Simulation summary

Compound	Symmetry	System	Functional	Remark	Result	measured
YAuO$_2$	P6$_3$/mmc	on the lattice of YAgO2	PET-OMAD-S (machine-learned potential)	-	elastic stiffness coefficient c$_{44}$ 42.20 GPa; Poisson's ratio from the Hill-averaged bulk and shear moduli 0.301	-
scheelite strontium tungstate	I4$_1$/a	-	PET-OMAD-S (machine-learned potential)	-	elastic stiffness coefficient c$_{44}$ 29.81 GPa; max. Γ phonon freq. (computed cell) 905.5 1/cm; Poisson's ratio from the Hill-averaged bulk and shear moduli 0.310; longitudinal sound velocity v$_l$ (polycrystalline) 4.136 km/s; speed of sound (shear waves, polycrystal) 2.168 km/s; Debye characteristic temperature from elastic data 296.6 K	-
ThCr2Si2-type SrCo2Si2	I4/mmm	-	PET-OMAD-S (machine-learned potential)	-	elastic stiffness coefficient c$_{44}$ 87.11 GPa; Poisson's ratio from the Hill-averaged bulk and shear moduli 0.187; longitudinal sound velocity v$_l$ (polycrystalline) 5.744 km/s; speed of sound (shear waves, polycrystal) 3.563 km/s; Debye characteristic temperature from elastic data 465.4 K	-
wurtzite Si$_{0.5}$Ge$_{0.5}$	P6$_3$mc	+2.4% biaxial strain in the (0001) plane	DFT (PBEsol)	-	elastic stiffness coefficient c$_{44}$ 43.52 GPa; strain energy E$_s$ 14.34 meV atom⁻¹; average of the two in-plane principal stresses (tension taken as positive) 4.368 GPa; Poisson's ratio from the Hill-averaged bulk and shear moduli 0.189; longitudinal sound velocity v$_l$ (polycrystalline) 6.020 km/s; speed of sound (shear waves, polycrystal) 3.728 km/s	-
bcc tantalum metal	-	-	DFT (PBEsol)	-	elastic stiffness coefficient c$_{44}$ 78.98 GPa; Drude plasma energy ħω_p averaged over directions 9.101 eV; ⟨ρλ⟩ (orientational average) 4.130 10⁻¹⁶ Ω m²; Poisson's ratio from the Hill-averaged bulk and shear moduli 0.346; longitudinal sound velocity v$_l$ (polycrystalline) 4.225 km/s; speed of sound (shear waves, polycrystal) 2.047 km/s	C44 82 GPa (bcc), plasma energy 6.2 eV, Poisson's ratio 0.35 (annealed), longitudinal speed of sound 4.15 km/s (ultrasonic), transverse speed of sound 2.03 km/s
AgCuAl$_2$	R3m	-	EAM (force field)	doubtful: it relaxed to a cell whose proportions differ from the given one's by over 8%	elastic stiffness coefficient c$_{44}$ 32.20 GPa; Poisson's ratio from the Hill-averaged bulk and shear moduli 0.355; longitudinal sound velocity v$_l$ (polycrystalline) 5.124 km/s; speed of sound (shear waves, polycrystal) 2.429 km/s; Debye characteristic temperature from elastic data 325.1 K	-
AlBPSb	P3m1	-	MACE-MPA-0 (machine-learned potential)	-	elastic stiffness coefficient c$_{44}$ 30.71 GPa; Poisson's ratio from the Hill-averaged bulk and shear moduli 0.295; Vickers hardness (empirical model) 6.196 GPa; longitudinal sound velocity v$_l$ (polycrystalline) 6.002 km/s; speed of sound (shear waves, polycrystal) 3.237 km/s; Debye characteristic temperature from elastic data 395.0 K	-
GaBAsSb	R3m	-	MACE-MPA-0 (machine-learned potential)	-	elastic stiffness coefficient c$_{44}$ 32.22 GPa; Poisson's ratio from the Hill-averaged bulk and shear moduli 0.285; Vickers hardness (empirical model) 5.460 GPa; longitudinal sound velocity v$_l$ (polycrystalline) 4.679 km/s; speed of sound (shear waves, polycrystal) 2.567 km/s; Debye characteristic temperature from elastic data 308.9 K	-
ordered In$_{0.5}$Ga$_{0.5}$As$_{0.5}$P$_{1.5}$	P3m1	-	PET-OMAD-S (machine-learned potential)	-	elastic stiffness coefficient c$_{44}$ 29.39 GPa; Poisson's ratio from the Hill-averaged bulk and shear moduli 0.341; longitudinal sound velocity v$_l$ (polycrystalline) 4.585 km/s; speed of sound (shear waves, polycrystal) 2.251 km/s; Debye characteristic temperature from elastic data 266.8 K	-
CdMgSSe	P3m1	-	PET-OMAD-S (machine-learned potential)	-	elastic stiffness coefficient c$_{44}$ 12.46 GPa; Poisson's ratio from the Hill-averaged bulk and shear moduli 0.377; longitudinal sound velocity v$_l$ (polycrystalline) 4.215 km/s; speed of sound (shear waves, polycrystal) 1.873 km/s; Debye characteristic temperature from elastic data 214.2 K	-
γ-cuprous iodide	-	-	DFT (PBEsol)	-	elastic stiffness coefficient c$_{44}$ 24.02 GPa; Poisson's ratio from the Hill-averaged bulk and shear moduli 0.354; longitudinal sound velocity v$_l$ (polycrystalline) 3.481 km/s; speed of sound (shear waves, polycrystal) 1.655 km/s; Debye characteristic temperature from elastic data 187.1 K	C44 18.2 GPa (sphalerite), longitudinal speed of sound 2.797 km/s (zincblende, single crystal, 300 K, Hill average of single-crystal constants, ultrasonic pulse), Debye temperature 181 K (zincblende)
body-centered cubic niobium metal	-	-	DFT (PBE)	-	elastic stiffness coefficient c$_{44}$ 15.19 GPa	C44 28.73 GPa (bcc, single crystal, 300 K)
NbVRuC	P-6m2	-	PET-MAD-S 1.6 (machine-learned potential)	-	elastic stiffness coefficient c$_{44}$ 32.43 GPa; Poisson's ratio from the Hill-averaged bulk and shear moduli 0.359; longitudinal sound velocity v$_l$ (polycrystalline) 6.232 km/s; speed of sound (shear waves, polycrystal) 2.919 km/s; Debye characteristic temperature from elastic data 420.7 K	-
ilmenite-type magnesium metastannate	-	-	DFT (PBEsol)	-	elastic stiffness coefficient c$_{44}$ 72.20 GPa; max. Γ phonon freq. (computed cell) 615.3 1/cm; Poisson's ratio from the Hill-averaged bulk and shear moduli 0.280; longitudinal sound velocity v$_l$ (polycrystalline) 6.782 km/s; speed of sound (shear waves, polycrystal) 3.751 km/s; Debye characteristic temperature from elastic data 553.8 K	-
ordered Cd$_{0.5}$Hg$_{0.5}$Te	P3m1	-	PET-OMAD-S (machine-learned potential)	-	elastic stiffness coefficient c$_{44}$ 9.98 GPa; Poisson's ratio from the Hill-averaged bulk and shear moduli 0.365; longitudinal sound velocity v$_l$ (polycrystalline) 2.837 km/s; speed of sound (shear waves, polycrystal) 1.306 km/s; Debye characteristic temperature from elastic data 134.7 K	-
ZnAlInSe$_4$	I-4	-	PET-OMAD-S (machine-learned potential)	-	elastic stiffness coefficient c$_{44}$ 27.56 GPa; max. Γ phonon freq. (computed cell) 356.8 1/cm; E$_{mix}$ (ref. ZnIn$_2$Se$_4$ and ZnAl$_2$Se$_4$, both I-4) 0.324 meV atom⁻¹; Poisson's ratio from the Hill-averaged bulk and shear moduli 0.253; longitudinal sound velocity v$_l$ (polycrystalline) 3.594 km/s; speed of sound (shear waves, polycrystal) 2.066 km/s	-
RuTi$_2$C$_2$N	P-3m1	-	PET-OMat-S (machine-learned potential)	-	elastic stiffness coefficient c$_{44}$ 171.2 GPa; Poisson's ratio from the Hill-averaged bulk and shear moduli 0.303; longitudinal sound velocity v$_l$ (polycrystalline) 8.155 km/s; speed of sound (shear waves, polycrystal) 4.333 km/s; Debye characteristic temperature from elastic data 671.0 K	-
TiMo$_5$Pt$_2$	P-4m2	-	PET-OMat-S (machine-learned potential)	-	elastic stiffness coefficient c$_{44}$ 50.71 GPa; Poisson's ratio from the Hill-averaged bulk and shear moduli 0.360; longitudinal sound velocity v$_l$ (polycrystalline) 5.202 km/s; speed of sound (shear waves, polycrystal) 2.431 km/s; Debye characteristic temperature from elastic data 325.5 K	-
ordered InP$_{0.5}$As$_{0.5}$	I-42d	-	DFT (PBEsol)	-	elastic stiffness coefficient c$_{44}$ 39.01 GPa; Poisson's ratio from the Hill-averaged bulk and shear moduli 0.293; Vickers hardness (empirical model) 4.403 GPa; longitudinal sound velocity v$_l$ (polycrystalline) 4.374 km/s; speed of sound (shear waves, polycrystal) 2.367 km/s; Debye characteristic temperature from elastic data 262.9 K	-
B2 ScCu	Pm-3m	-	DFT (PBEsol)	-	elastic stiffness coefficient c$_{44}$ 52.74 GPa; Poisson's ratio from the Hill-averaged bulk and shear moduli 0.304; longitudinal sound velocity v$_l$ (polycrystalline) 5.362 km/s; speed of sound (shear waves, polycrystal) 2.844 km/s; Debye characteristic temperature from elastic data 371.2 K	-
L10 PtZn	P4/mmm	at 7.5 GPa	PET-OMAD-S (machine-learned potential)	-	elastic stiffness coefficient c$_{44}$ 97.98 GPa; Poisson's ratio from the Hill-averaged bulk and shear moduli 0.344; longitudinal sound velocity v$_l$ (polycrystalline) 4.533 km/s; speed of sound (shear waves, polycrystal) 2.213 km/s; Debye characteristic temperature from elastic data 311.3 K	-
SrMoS$_4$	I4$_1$/a	-	PET-OMAD-S (machine-learned potential)	-	elastic stiffness coefficient c$_{44}$ 14.75 GPa; Poisson's ratio from the Hill-averaged bulk and shear moduli 0.358; longitudinal sound velocity v$_l$ (polycrystalline) 3.879 km/s; speed of sound (shear waves, polycrystal) 1.822 km/s; Debye characteristic temperature from elastic data 209.3 K	-
Ga$_2$AlP$_3$	P3m1	-	PET-OMAD-S (machine-learned potential)	-	elastic stiffness coefficient c$_{44}$ 38.60 GPa; Poisson's ratio from the Hill-averaged bulk and shear moduli 0.267; Vickers hardness (empirical model) 6.649 GPa; longitudinal sound velocity v$_l$ (polycrystalline) 6.246 km/s; speed of sound (shear waves, polycrystal) 3.523 km/s; Debye characteristic temperature from elastic data 428.2 K	-
AlB2-type scandium diboride	P6/mmm	-	PET-OMAD-S (machine-learned potential)	-	elastic stiffness coefficient c$_{44}$ 169.7 GPa; max. Γ phonon freq. (computed cell) 767.3 1/cm; Poisson's ratio from the Hill-averaged bulk and shear moduli 0.120; longitudinal sound velocity v$_l$ (polycrystalline) 10.58 km/s; speed of sound (shear waves, polycrystal) 6.951 km/s; Debye characteristic temperature from elastic data 1058 K	Debye temperature 550 K (calorimetric, low temperature, acoustic modes only convention, low-temperature heat capacity)